Calculated properties

Q: What does DFT-PBEsol give for Ga1 Pt2 Sc3 (Immm, No. 71) (-1% biaxial strain in the (010) plane)?
A: The volume is 18 Å³ per atom.